Simulation summary

Ba2CoPtO6 [P-3m1] was studied in r²SCAN+U, where its E_hull equals 20 meV per atom, its theoretical density equals 7.31 g/cm³ and its formation energy with SOC equals -1.879 eV atom⁻¹.
LuVO4 [Cmcm] was studied in DFT-r2SCAN, where its E_hull equals 77 meV per atom, its atomization energy per atom equals 6.56 eV atom⁻¹ and its theoretical density equals 5.61 g/cm³. When LuVO4 (zircon type, I41/amd) is measured, the density is 6.23 g/cm³.